DFT (r2SCAN) predicts that Ca3Pd7P4 (space group C2/m) has a ρλ along the worst axis of 38.8 ×10⁻¹⁶ Ω m².
DFT (r2SCAN) gives magnesium phosphide (space group P42/nmc) (temp. 300 K) a Λ_median of heat-carrying phonons of 62 nm, a median group velocity of heat-carrying phonons of 3.4 km s⁻¹ and a median lifetime of heat-carrying phonons of 14 ps.
r²SCAN with HSE06 band edges predicts that Se_S in skutterudite Ge3Ir2S3 (18f (0.05, 0.6, 0.1), growth conditions giving the lowest defect formation energy) has a defect formation energy at mid-gap of 0.10 eV.
DFT (r2SCAN) gives Ti3GaC2 MAX phase a ⟨V_Bader⟩(Ti) of 9.0 Å³, a ⟨V_Bader⟩(Ga) of 22.1 Å³ and a ⟨V_Bader⟩(C) of 12.9 Å³.
DFT-PBEsol predicts that Au2Cu3NiSn2 (space group Amm2) has a K0 of 132 GPa.
M06-SX predicts that CsSnSb (space group P3m1) has a calculated bandgap of 0.4 eV.
DFT (r2SCAN) predicts that Co3Ni4Pd (space group C2/m) has a total magnetic moment per atom of 1.1 μB per atom.
DFT (r2SCAN) predicts that BaCu2S3 (space group Immm) has a reflectance dip wavelength of 430 nm and a reflectivity at the bottom of the spectral dip of 14 %.
revM06 gives LaCN2F (space group P21/m) a calculated bandgap of 6.0 eV.
DFT (r2SCAN) predicts that the In2AsP(110)/Ho interface has an interface energy E_int of -3.94 J m⁻².
r²SCAN+rVV10 predicts that orthorhombic Ca2Sn(100) on top of rhombohedral Ga2O3(10-11) has a W_sep of 2.26 J m⁻², a shortest interatomic distance across the interface of 2.16 angstrom and an interface dipole barrier of -2.46 eV.
DFT (r2SCAN) predicts that K2NaCr3H12 (space group C2/c) has a largest atomic magnetic moment of 2.10 Bohr magnetons, a saturation magnetisation μ_0M_s of 0.00 T and a ferromagnetic stabilization energy relative to the lowest competing magnetic order of -101 meV per magnetic atom.
DFT (r2SCAN) predicts that K2ScF5 (space group C2/m) has a hull distance of 0.0 meV atom⁻¹, an E_coh of 4.96 eV atom⁻¹ and a mass density of 2.88 g/cc.
DFT (r2SCAN) predicts that V5W5Cr2 (space group C2/m) has an imaginary part of the interband dielectric function at 3 eV of 19 and an imaginary part of the interband dielectric function at 5 eV of 19.
r²SCAN+D3(BJ) gives InGa3Te2S2 (space group P3m1) (at p = 3 GPa) an a of 3.822 angstrom, a lattice constant c of 15.71 angstrom, a mass density of 5.376 g/cc, a mean nearest-neighbor separation of 2.483 angstrom, a d_min(S–first shell) of 2.392 angstrom and a maximum distance from S to its first-shell neighbors of 2.393 angstrom.
hybrid DFT (HSE06) gives Sc2O3 (space group P-3m1) a calculated smallest direct gap of 5.64 eV. In experiments on Sc2O3 (Ia-3), the band gap is 5.7 eV.